DFT-r2SCAN run on tetragonal VCrCo₂ (P4/mmm, No. 123) finished: absorption of a small sphere in water (400 to 700 nm) = 8.5 μm²/μm³, absorption of a small sphere in water (700 to 1350 nm) = 4.0 μm²/μm³
DFT-r2SCAN run on NiZn7 (Fm-3m) finished: absorption of a small sphere in water (400 to 700 nm) = 11 μm²/μm³, absorption of a small sphere in water (700 to 1350 nm) = 3.2 μm²/μm³